{"formula": "Pt₂PdF₉", "sg": "P321", "xc": "PBEsol+DMFT", "electronic heat capacity coefficient [mJ/(mol K²)]": 32.65}
{"formula": "Ni₇Mo", "sg": "Fm3̄m", "case": "-4.5% (001) biaxial strain", "xc": "PBEsol+DMFT", "electronic heat capacity coefficient [mJ/(mol K²)]": 30.680}
{"formula": "GaInCo₂Ir₂Hf₂", "sg": "I4̄", "xc": "PBEsol+DMFT", "electronic heat capacity coefficient [mJ/(mol K²)]": 34.688}
{"formula": "NiPt₂Ta", "sg": "I4/mmm", "xc": "PBEsol+DMFT", "electronic heat capacity coefficient [mJ/(mol K²)]": 4.648}
{"formula": "Ta5VCo10", "sg": "Immm", "xc": "PBEsol+DMFT", "electronic heat capacity coefficient [mJ/(mol K²)]": 66.54}
{"formula": "RuCr₃Ta₄N₄", "sg": "I4mm", "xc": "PBEsol+DMFT", "electronic heat capacity coefficient [mJ/(mol K²)]": 13.12}
{"formula": "RhMo₂", "sg": "I4/mmm", "xc": "PBEsol+DMFT", "electronic heat capacity coefficient [mJ/(mol K²)]": 3.390}
{"formula": "PtRh₃", "sg": "I4/mmm", "xc": "PBEsol+DMFT", "electronic heat capacity coefficient [mJ/(mol K²)]": 15.352}
{"formula": "Nb₂RhIrBa₂F₂", "sg": "P4̄m2", "case": "at the lattice parameters of Ba₂IrRhSb₂F₂", "xc": "PBEsol+DMFT", "electronic heat capacity coefficient [mJ/(mol K²)]": 25.640}
{"formula": "CaPdAgPb2", "sg": "I-4m2", "xc": "PBEsol+DMFT", "electronic heat capacity coefficient [mJ/(mol K²)]": 5.430}
{"formula": "CrMo₂VO₆", "sg": "R3", "case": "pressurized to 6 GPa", "xc": "PBEsol+DMFT", "electronic heat capacity coefficient [mJ/(mol K²)]": 14.17}
{"formula": "Cu2RhAl3", "sg": "P4/mmm", "xc": "PBEsol+DMFT", "electronic heat capacity coefficient [mJ/(mol K²)]": 5.376}
{"formula": "AlCoCaSi₂", "sg": "I4̄m2", "xc": "PBEsol+DMFT", "electronic heat capacity coefficient [mJ/(mol K²)]": 7.940}
{"formula": "In₄Fe", "sg": "Im3̄m", "xc": "PBEsol+DMFT", "electronic heat capacity coefficient [mJ/(mol K²)]": 30.795}
{"formula": "Cu₂RhPt", "sg": "Fm3̄m", "xc": "PBEsol+DMFT", "electronic heat capacity coefficient [mJ/(mol K²)]": 22.708}
{"formula": "RhGeO4", "sg": "Cmmm", "xc": "PBEsol+DMFT", "electronic heat capacity coefficient [mJ/(mol K²)]": 13.956}